{"compound": "Al4SiO8", "space_group": "C2/m", "system": "substitutional Ti on the Al site, Wyckoff position 4i (0.24, 0, 0.64), at the chemical potential limit that most favours the defect", "method": "r²SCAN with HSE06 band edges", "charge-state +1 formation energy (EF at the VB maximum) [eV]": -2.74, "charge-state -1 formation energy (EF at the VB maximum) [eV]": 6.88}
{"compound": "Sb2TeSe2", "space_group": "R3m", "system": "Te self-interstitial, defect formation energy minimized over growth conditions", "method": "r²SCAN+rVV10 with HSE06 band edges", "remark": "further charges may be stable", "charge-state -2 formation energy (EF at the VB maximum) [eV]": 3.31}
{"compound": "Zn4SeS3", "space_group": "P-43m", "system": "Zn vacancy, defect formation energy minimized over growth conditions", "method": "r²SCAN with HSE06 band edges", "remark": "further charges may be stable", "charge-state -2 formation energy (EF at the VB maximum) [eV]": 4.31}
{"compound": "In2Se3", "space_group": "Imm2", "system": "In on Se's site, site 2a at 0 0 0.28, in the growth that favours it most", "method": "r²SCAN+rVV10 with HSE06 band edges", "remark": "further charges may be stable", "charge-state +1 formation energy (EF at the VB maximum) [eV]": 0.60, "charge-state -1 formation energy (EF at the VB maximum) [eV]": 2.77}
{"compound": "CuInSiS4", "space_group": "I-4", "system": "In-on-Si antisite defect, defect formation energy minimized over growth conditions", "method": "r²SCAN with HSE06 band edges", "remark": "further charges may be stable", "charge-state 0 formation energy (EF at the VB maximum) [eV]": 1.33, "charge-state -1 formation energy (EF at the VB maximum) [eV]": 1.96}
{"compound": "Cu2ZnSiTeS3", "space_group": "Cm", "system": "S vacancy, at (0.86, 0, 0.71) on Wyckoff site 2a, growth optimized to form this defect", "method": "r²SCAN with HSE06 band edges", "remark": "further charges may be stable", "charge-state 0 formation energy (EF at the VB maximum) [eV]": 1.53}
{"compound": "HfO2", "space_group": "Pca21", "system": "interstitial Ni, defect formation energy minimized over growth conditions", "method": "r²SCAN with HSE06 band edges", "remark": "further charges may be stable", "charge-state -2 formation energy (EF at the VB maximum) [eV]": 13.79}
{"compound": "AuAlTe2", "space_group": "P42/m", "system": "Te vacancy, in the growth that favours it most", "method": "r²SCAN+rVV10 with HSE06 band edges", "remark": "further charges may be stable", "charge-state +1 formation energy (EF at the VB maximum) [eV]": 0.93, "charge-state 0 formation energy (EF at the VB maximum) [eV]": 0.95}
{"compound": "brownmillerite-type Ca2Al2O5", "system": "substitutional F on the O site, Wyckoff 8c, x = 0.01, y = 0.75, z = 0.24, in the chemical potential limit that most favors the defect", "method": "r²SCAN with HSE06 band edges", "charge-state +1 formation energy (EF at the VB maximum) [eV]": -2.78}
{"compound": "ordered inverse spinel Zn2TiO4", "system": "Zn-on-Ti antisite defect, defect formation energy minimized over growth conditions", "method": "r²SCAN with HSE06 band edges", "charge-state -2 formation energy (EF at the VB maximum) [eV]": 5.45}
{"compound": "ZrS2", "space_group": "P63mc", "system": "substitutional P on the S site, growth environment in which the defect forms most readily, lattice site 2b (1/3, 2/3, 0.38)", "method": "r²SCAN+rVV10 with HSE06 band edges", "charge-state +1 formation energy (EF at the VB maximum) [eV]": 1.70, "charge-state 0 formation energy (EF at the VB maximum) [eV]": 2.07, "charge-state -1 formation energy (EF at the VB maximum) [eV]": 2.69}
{"compound": "Ba3Al3As5", "space_group": "R-3c", "system": "As vacancy, site 18e at 0.63 0 0.25, in the growth that favours it most", "method": "r²SCAN+rVV10 with HSE06 band edges", "remark": "further charges may be stable", "charge-state +3 formation energy (EF at the VB maximum) [eV]": 0.36, "charge-state +2 formation energy (EF at the VB maximum) [eV]": 0.39, "charge-state +1 formation energy (EF at the VB maximum) [eV]": 0.44, "charge-state 0 formation energy (EF at the VB maximum) [eV]": 1.81, "charge-state -1 formation energy (EF at the VB maximum) [eV]": 3.36}
{"compound": "tetradymite-type Sb2Te2Se", "space_group": "R-3m", "system": "Se on Sb's site, in the growth that favours it most", "method": "r²SCAN+rVV10 with HSE06 band edges", "charge-state +1 formation energy (EF at the VB maximum) [eV]": 1.29, "charge-state 0 formation energy (EF at the VB maximum) [eV]": 1.19, "charge-state -1 formation energy (EF at the VB maximum) [eV]": 1.19}
{"compound": "Li3BN2", "space_group": "P21/c", "system": "substitutional C on the N site, 4e (0.07, 0.56, 0.78), under optimal growth conditions for forming this defect", "method": "r²SCAN with HSE06 band edges", "charge-state 0 formation energy (EF at the VB maximum) [eV]": 2.09, "charge-state -1 formation energy (EF at the VB maximum) [eV]": 3.90}
{"compound": "anti-bixbyite Mg3N2", "system": "N self-interstitial, defect formation energy minimized over growth conditions", "method": "r²SCAN with HSE06 band edges", "remark": "further charges may be stable", "charge-state +1 formation energy (EF at the VB maximum) [eV]": 1.62, "charge-state 0 formation energy (EF at the VB maximum) [eV]": 3.46, "charge-state -1 formation energy (EF at the VB maximum) [eV]": 5.78}
{"compound": "AgZnPO4", "space_group": "P21", "system": "substitutional N on the O site, 2a site (0.23, 0.17, 0.68), in equilibrium with the host's decomposition products", "method": "r²SCAN with HSE06 band edges", "remark": "further charges may be stable", "charge-state 0 formation energy (EF at the VB maximum) [eV]": 4.14, "charge-state -1 formation energy (EF at the VB maximum) [eV]": 6.39}